First-principles data

Task: estimate the r²SCAN with HSE06's shift result for non-crystalline 63.6SnO<sub>2</sub>–13.6Ga<sub>2</sub>O<sub>3</sub>–22.7ZnO (mol%) (remark: a learned potential made the glass).
Answer: refractive index (633 nm) 2.026

Task: estimate the DFT (r2SCAN) result for Y3Al3Ge2 (Cmcm).
Answer: mean interband ε″ (800–2500 nm) 27

Q: What does r²SCAN+U+rVV10 give for FeTlRbBr<sub>4</sub> (P2<sub>1</sub>, no. 4)?
A: The splitting between the top valence band and the next same-spin band is 0.48 eV.

Task: estimate the r²SCAN with HSE06 band edges result for P vacancy in CdGa4P4S (R3m) (site 3a at 0 0 0.05, in the growth that favours it most) (remark: further charges may be stable).
Answer: formation energy at the VBM for charge state -3 8.31 eV

Task: estimate the r²SCAN+rVV10 result for tetragonal CuGaSe<sub>2</sub>(101) with an α-Ge<sub>3</sub>N<sub>4</sub>(10-10) overlayer.
Answer: work of separation per unit area 1.02 J m-2, shortest interatomic distance across the interface 1.88 Å and interfacial dipole -0.0240 eV

Task: estimate the r²SCAN+U+rVV10 result for MnBiRbCl<sub>6</sub> (P-31c, no. 163).
Answer: Cl-site V<sub>zz</sub> -7.46 ×10²¹ V/m², EFG asymmetry parameter η at the Cl site 0.92, absolute value of the nuclear quadrupole coupling constant of chlorine 14.7 MHz and frequency of the uppermost Cl NQR line 8.34 MHz

Task: estimate the r²SCAN with spin–orbit coupling result for ScCo4Sn4Ge2 (I-42m).
Answer: Co orbital magnetic moment (spin quantization axis along c) 0.013 Bohr magnetons, local orbital moment on Sc for spin quantisation along the a axis -0.001 Bohr magnetons and local orbital moment on Co for spin quantisation along the a axis 0.015 Bohr magnetons

Q: What does DFT (r2SCAN) give for Hg<sub>2</sub>VO<sub>7</sub>P (Cm, no. 8)?
A: The effective mass of electrons is 1.50 m_0.

Task: estimate the r²SCAN with spin–orbit coupling result for MnCsSbCl<sub>6</sub> (P312, no. 149).
Answer: MCA constant 0.0069 MJ/m³, magnetic anisotropy energy (MAE) 0.013 meV per magnetic atom and net spin magnetization 0.19 T

Task: estimate the hybrid DFT (HSE06) result for V<sub>2</sub>Ti<sub>2</sub>CN<sub>3</sub> (Imm2, no. 44).
Answer: calculated E<sub>gap</sub> 0.00 eV

Q: What does DFT (r2SCAN) give for SnNi<sub>5</sub>La (P6<sub>3</sub>/mmc, no. 194)?
A: The rigidity modulus is 47.0 GPa, the modulus of elasticity in tension is 127 GPa, the ν is 0.35, the calculated density is 8.86 g/cm^3, the modulus of hydrostatic compression is 139 GPa and the universal anisotropy index A^U is 0.62.

Q: What does r²SCANh give for Sn<sub>4</sub>TiZr<sub>3</sub>O<sub>12</sub> (Pm, no. 6)?
A: The ε<sub>inf</sub> is 5.34, the min. optical phonon freq. (Γ point) is 57 cm^-1 and the ω<sub>max</sub>(Γ) with LO–TO splitting is 767 cm^-1.